Calculated properties

Cu₄PtY₅ (P4/mmm)
functional: DFT (r2SCAN)
states at the Fermi level per eV per atom of its element (Y 4d): 0.73
states at the Fermi level per eV per atom of its element (Pt 5d): 0.22
states at the Fermi level per eV per atom of its element (Cu 3d): 0.10

InLa₂Ge₂ (P4/mbm)
functional: DFT (r2SCAN)
states at the Fermi level per eV per atom of its element (La 5d): 0.61
states at the Fermi level per eV per atom of its element (La 4f): 0.077
states at the Fermi level per eV per atom of its element (In 5s): 0.19
states at the Fermi level per eV per atom of its element (In 5p): 0.24
states at the Fermi level per eV per atom of its element (Ge 4s): 0.040
states at the Fermi level per eV per atom of its element (Ge 4p): 0.20

V₂Zr₂GeSi (P4mm)
functional: DFT (r2SCAN)
states at the Fermi level per eV per atom of its element (Zr 4d): 0.46
states at the Fermi level per eV per atom of its element (V 3d): 0.71
states at the Fermi level per eV per atom of its element (Ge 4s): 0.003
states at the Fermi level per eV per atom of its element (Ge 4p): 0.056
states at the Fermi level per eV per atom of its element (Si 3p): 0.048

In₄ScCa₃ (P4/mmm)
functional: DFT (r2SCAN)
states at the Fermi level per eV per atom of its element (Ca 3d): 0.28
states at the Fermi level per eV per atom of its element (Sc 3d): 0.93
states at the Fermi level per eV per atom of its element (In 5s): 0.035
states at the Fermi level per eV per atom of its element (In 5p): 0.37

Ga₃InRh₄Ca₂ (P4̄m2)
functional: DFT (r2SCAN)
states at the Fermi level per eV per atom of its element (Ca 3d): 0.17
states at the Fermi level per eV per atom of its element (Rh 4d): 0.35
states at the Fermi level per eV per atom of its element (In 5s): 0.072
states at the Fermi level per eV per atom of its element (In 5p): 0.29
states at the Fermi level per eV per atom of its element (Ga 4s): 0.052
states at the Fermi level per eV per atom of its element (Ga 4p): 0.32

AuPd₄Y (F4̄3m)
functional: DFT (r2SCAN)
states at the Fermi level per eV per atom of its element (Y 4d): 0.37
states at the Fermi level per eV per atom of its element (Pd 4d): 0.51
states at the Fermi level per eV per atom of its element (Au 5d): 0.065

ScY₁₅La₄ (P4/mmm)
functional: DFT (r2SCAN)
states at the Fermi level per eV per atom of its element (La 5d): 0.66
states at the Fermi level per eV per atom of its element (La 4f): 0.083
states at the Fermi level per eV per atom of its element (Y 4d): 0.63
states at the Fermi level per eV per atom of its element (Sc 3d): 0.88

SnGaAu₂Ba (I4̄m2)
functional: DFT (r2SCAN)
states at the Fermi level per eV per atom of its element (Ba 5d): 0.57
states at the Fermi level per eV per atom of its element (Au 5d): 0.10
states at the Fermi level per eV per atom of its element (Ga 4s): 0.093
states at the Fermi level per eV per atom of its element (Ga 4p): 0.56
states at the Fermi level per eV per atom of its element (Sn 5s): 0.053
states at the Fermi level per eV per atom of its element (Sn 5p): 0.51

NbGaSb (P4/nmm)
functional: DFT (r2SCAN)
states at the Fermi level per eV per atom of its element (Nb 4d): 0.86
states at the Fermi level per eV per atom of its element (Ga 4s): 0.013
states at the Fermi level per eV per atom of its element (Ga 4p): 0.22
states at the Fermi level per eV per atom of its element (Sb 5s): 0.011
states at the Fermi level per eV per atom of its element (Sb 5p): 0.16

AlZnNi₁₄ (Amm2)
functional: DFT (r2SCAN)
states at the Fermi level per eV per atom of its element (Ni 3d): 1.05
states at the Fermi level per eV per atom of its element (Zn 3d): 0.013
states at the Fermi level per eV per atom of its element (Al 3p): 0.22

Ag₂NiMg₅ (Pbam)
functional: DFT (r2SCAN)
states at the Fermi level per eV per atom of its element (Ni 3d): 0.62
states at the Fermi level per eV per atom of its element (Ag 4d): 0.026

In₄Mo (Im3̄m)
functional: DFT (r2SCAN)
states at the Fermi level per eV per atom of its element (Mo 4d): 0.19
states at the Fermi level per eV per atom of its element (In 5s): 0.002
states at the Fermi level per eV per atom of its element (In 5p): 0.034